First-principles data

Compound; Space group; Case; Method; Remark; Result
TiPtSe2Te2; P3m1; -; r²SCAN+D3(BJ); -; "cell parameter a 3.780 Å; cell parameter along the c axis 11.92 Å; theoretical density 7.386 g cm⁻³; mean nearest-neighbor separation 2.608 Å; shortest Ti nearest-neighbour distance 2.562 Å; maximum first-shell Ti–neighbour separation r_max 2.803 Å"
PtNiCu6; C2/m; (010) surface, 9.1 Å film; SOGGA; doubtful; electronic DOS in a window of about ±0.2 eV centered on the Fermi energy 0.552 states/eV per atom
CaLa2GaO; P4/mmm, no. 123; -; DFT (r2SCAN); -; "Im ε_inter at ħω = 0.5 eV 5.9; Im ε_inter at ħω = 0.75 eV 28; Im ε_inter at ħω = 1 eV 35; Im ε_inter at ħω = 1.25 eV 31; Im ε_inter at ħω = 1.5 eV 20; Im ε_inter at ħω = 2 eV 17"
bixbyite Sc2O3; -; fluorine–fluorine complex (F_O–F_O); PBE0; -; "ε(2+/0) − Ev 5.39 eV; ε(0/-) − Ev 5.79 eV; ε(-/2-) − Ev 6.03 eV"
NiTa2O6; P42/mnm; neutral O vacancy, O-rich; r²SCAN+U; -; formation energy 6.43 eV
Tl3AcOs2O9; P-3m1; -; DFT (r2SCAN); -; "intraband plasma frequency 1.53 eV; rms band velocity at the Fermi level 1.73 ×10⁵ m/s; product of resistivity and mean free path 38.9 ×10⁻¹⁶ Ω m²; lowest Drude plasma frequency 0.97 eV; plasma frequency along the direction where it is highest 1.75 eV; ρλ product along the best axis 30.7 ×10⁻¹⁶ Ω m²"
Cs2Pb2Cl5F; Amm2; -; r²SCAN+rVV10; -; volume per atom 31.9 Å³/atom
Li3Ni2Ga3; R-3m; (0001) surface, no spin; DFT (r2SCAN); -; surface energy γ 0.65 J/m²